Computed values

* Co2GeS4 (Fd-3m, No. 227), calculated at 300 K: r2SCAN cubic anharmonicity of the forces at classical thermal amplitudes as a percentage of the harmonic term 21, percent of heat-carrying phonon scattering due to four-phonon processes 4, percent of lattice heat conduction due to interband phonon tunneling 9
* Hg2NpO4 (P-1), at 300 K: r²SCAN+rVV10 cubic anharmonicity of the forces at classical thermal amplitudes as a percentage of the harmonic term 16, percent of heat-carrying phonon scattering due to four-phonon processes 20, percent of lattice heat conduction due to interband phonon tunneling 7
* NiPr2O4 (P4_2/ncm, No. 138), calculated at 300 K: r²SCAN+U cubic anharmonicity of the forces at classical thermal amplitudes as a percentage of the harmonic term 15, percent of heat-carrying phonon scattering due to four-phonon processes 9, percent of lattice heat conduction due to interband phonon tunneling 19
* gray tin (Sn), calculated at 300 K: r2SCAN cubic anharmonicity of the forces at classical thermal amplitudes as a percentage of the harmonic term 18, percent of heat-carrying phonon scattering due to four-phonon processes 19, percent of lattice heat conduction due to interband phonon tunneling 1